DFT results

Q: What does vdW-DF2 give for tetragonal Ni12In3Sn in #123?
A: The net moment per formula unit is 0.00 μB.

Q: What does r2SCAN give for tetragonal LaTa2Ru3 in #139?
A: The net moment per formula unit is 0.00 μB.

Task: estimate the r2SCAN result for monoclinic CsInSb2As2 in #5.
Answer: net moment per formula unit 0.00 μB

Task: estimate the r2SCAN+rVV10 result for Na2Y2UTe6 in C2/m.
Answer: net moment per formula unit 0.00 μB

Task: estimate the r2SCAN result for orthorhombic HfTi2TaO8 in #44 (remark: another spin order may be lower).
Answer: net moment per formula unit 1.00 μB

Q: What does r2SCAN give for tetragonal La5IrS4 in #87?
A: The net moment per formula unit is 0.00 μB.

Task: estimate the PBEsol result for monoclinic FeMoCo16 in #12 (remark: another spin order may be lower).
Answer: net moment per formula unit 24.22 μB

Q: What does r2SCAN+rVV10 give for trigonal Li4Ho3ScTe8 in #156 (remark: 4f moments left out)?
A: The net moment per formula unit is 0.00 μB.

Q: What does r2SCAN give for YSbSe3 in Cmc21?
A: The net moment per formula unit is 0.00 μB.

Task: estimate the r2SCAN+rVV10 result for triclinic La2ZnRhSe6 in #1.
Answer: net moment per formula unit 0.00 μB

Task: estimate the r2SCAN result for CsTlO2 in P63/mmc.
Answer: net moment per formula unit 0.00 μB

Q: What does r2SCAN+rVV10 give for tetragonal K4TlI5 in #87?
A: The net moment per formula unit is 0.00 μB.

Task: estimate the r2SCAN result for monoclinic LiAgF4 in #15.
Answer: net moment per formula unit 0.00 μB

Task: estimate the r2SCAN result for HfNi2CuBe2 in Cmmm.
Answer: net moment per formula unit 0.00 μB

Q: What does AM05 give for cubic Mn3Ge in #221 (remark: other calculations of this phase find no net moment)?
A: The net moment per formula unit is 5.01 μB.

Task: estimate the r2SCAN+rVV10 result for Ca2BrClF2 in P4mm.
Answer: net moment per formula unit 0.00 μB

Task: estimate the rev-vdW-DF2 result for PbBiO2F in P3m1.
Answer: net moment per formula unit 0.00 μB

Q: What does PBEsol give for NaMn4O8 in R-3m (remark: another spin order may be lower)?
A: The net moment per formula unit is 11.00 μB.

Q: What does LDA+U give for tetragonal EuLa2O4I in #123 (remark: another spin order may be lower)?
A: The net moment per formula unit is 6.03 μB.

Q: What does r2SCAN give for La2MgO2Se2 in P-4m2?
A: The net moment per formula unit is 0.00 μB.

Task: estimate the r2SCAN+rVV10 result for trigonal Ra2BaPtPo2 in #164.
Answer: net moment per formula unit 0.00 μB

Q: What does r2SCAN give for tetragonal IrCuBe2 in #123?
A: The net moment per formula unit is 0.00 μB.

Task: estimate the r2SCANh result for Fe3Si2O8 in P21/c.
Answer: net moment per formula unit 0.00 μB

Task: estimate the r2SCAN result for monoclinic AgMgF5 in #11.
Answer: net moment per formula unit 0.00 μB